Calculated properties

ZnLiVO4 in Cmcm, #63, at 5 gigapascals by r2SCAN => lowest optical phonon at the zone centre (negative if imaginary) 107.3 cm⁻¹, mean electronic relative permittivity 4.108, long-wavelength refractive index (mean over directions) 2.027
Cu8Co in I4/mmm, #139, in the unit cell of Cu8Al by r2SCAN => lowest optical phonon at the zone centre (negative if imaginary) 137.3 cm⁻¹
α-UH2O4 by r2SCAN => lowest optical phonon at the zone centre (negative if imaginary) 54.32 cm⁻¹, mean electronic relative permittivity 3.828, long-wavelength refractive index (mean over directions) 1.956; vs observed: UH2O4 (β, Pbca): refractive index 1.735 (at 589 nm, least principal value)
InSn7 in I-42m, #121 by PET-OMAD-S (machine-learned potential) => lowest optical phonon at the zone centre (negative if imaginary) 30.69 cm⁻¹
rhombohedral ZnIn2S4, +1.5% biaxial strain parallel to (0001) by HSE06+D3 => lowest optical phonon at the zone centre (negative if imaginary) 38.22 cm⁻¹
AgHSe in Aem2, #39, +3% (100) biaxial strain, out-of-plane dimension fixed by HSE06+D3(BJ) (remark: doubtful: it relaxed to a cell whose proportions differ from the given one's by over 8%) => lowest optical phonon at the zone centre (negative if imaginary) 47.58 cm⁻¹
SrRhSn in P4/nmm, +1% uniaxial strain along [110] by r2SCAN => lowest optical phonon at the zone centre (negative if imaginary) 77.78 cm⁻¹
Nb6WPt in I4/mmm, #139 by MACE-MPA-0 (machine-learned potential) => lowest optical phonon at the zone centre (negative if imaginary) 100.5 cm⁻¹
AuNiSb in F-43m, #216 by MACE-MPA-0 (machine-learned potential) => lowest optical phonon at the zone centre (negative if imaginary) 93.29 cm⁻¹
In2Al2PAs3 in P3m1, #156, +1.2% biaxial strain parallel to (10-10) by PBEsol => lowest optical phonon at the zone centre (negative if imaginary) 40.42 cm⁻¹
SiBr4 in I-42m, at 2 GPa by vdW-DF2 => lowest optical phonon at the zone centre (negative if imaginary) 59.10 cm⁻¹
inverse spinel Mg2SnO4 in Imma, #74 by PBEsol => lowest optical phonon at the zone centre (negative if imaginary) 116.3 cm⁻¹, mean lattice thermal conductivity at 300 K 22.12 W/(m K), mean lattice thermal conductivity at 300 K with a single isotope of each element 22.96 W/(m K)
AgCuTl2S4 in I-42m, #121 by SevenNet-l3i5 (machine-learned potential) => lowest optical phonon at the zone centre (negative if imaginary) 41.27 cm⁻¹
CaMg5As4 in P-3m1, #164, -3% biaxial strain parallel to (10-10) by PBEsol => lowest optical phonon at the zone centre (negative if imaginary) 69.58 cm⁻¹
Ag3CuCl4 in I-42m, #121, +1.2% biaxial strain parallel to (100) by MACE-MPA-0 (machine-learned potential) => lowest optical phonon at the zone centre (negative if imaginary) 31.28 cm⁻¹
TaWIr10 in C2/m, #12 by SevenNet-0 (machine-learned potential) => lowest optical phonon at the zone centre (negative if imaginary) 44.53 cm⁻¹
Ag2MgGeS2Se2 in Fmm2, #42 by PBEsol => lowest optical phonon at the zone centre (negative if imaginary) 37.32 cm⁻¹
CaAlAsO in P63mc, #186 by PBEsol => lowest optical phonon at the zone centre (negative if imaginary) 75.48 cm⁻¹, mean electronic relative permittivity 6.595, long-wavelength refractive index (mean over directions) 2.568
Al4BPAs4 in Imm2, #44 by PET-MAD-S 1.6 (machine-learned potential) => lowest optical phonon at the zone centre (negative if imaginary) 80.69 cm⁻¹
ScZrSi2As2 in P4mm by HISS => lowest optical phonon at the zone centre (negative if imaginary) 73.63 cm⁻¹
CaAgSn3 in I4mm, #107 by PBEsol => lowest optical phonon at the zone centre (negative if imaginary) 24.80 cm⁻¹
LiLuPtSn in F-43m, #216 by MACE-MPA-0 (machine-learned potential) => lowest optical phonon at the zone centre (negative if imaginary) 116.0 cm⁻¹
Hf2Ti2O in P4/mmm, #123 by MACE-MPA-0 (machine-learned potential) => lowest optical phonon at the zone centre (negative if imaginary) -48.83 cm⁻¹
Hg2Zn3Se4Te in R3m, -1% biaxial strain in the (0001) plane by Stillinger-Weber (force field) => lowest optical phonon at the zone centre (negative if imaginary) 31.15 cm⁻¹